## CaTaN$_{2}$ (R$\bar{3}$m, No. 166)
PBEsol results
remark: without LO-TO splitting
highest zone-center phonon: 622 cm⁻¹